Q: What does r2SCAN+D4 give for ZnSiN2 [R3m, No. 160] (-0.75% biaxial strain parallel to (0001))?
A: The reciprocal of the direction-averaged inverse hole effective mass is 0.705 mₑ, the strain energy is 1.759 meV per atom and the average in-plane stress (tensile positive) is -3.407 GPa.

Q: What does DFT (LDA) give for zinc-blende BN?
A: The reciprocal of the direction-averaged inverse hole effective mass is 0.526 mₑ.